Calculated properties

r2SCAN+rVV10 predicts that a (100)-oriented surface of tilasite (CaMg(AsO₄)F) has a surface IP of 7.31 eV.

r2SCAN meta-GGA gives Pd6SnSbTe [I4mm] a bulk modulus B0 of 113 GPa.

r2SCAN meta-GGA gives Cu₅Au₅In₂ [No. 12] a formation energy of -0.07 eV per atom.

DD-RSH-CAM predicts that interstitial oxygen in Pr₂(HPO₃)₃·H₂O [No. 14] (remark: 4f levels left out) has a charge-state transition level (-/2-) referenced to the VBM of 5.77 eV and a charge-state transition level (-/2-) under the CBM of 4.04 eV.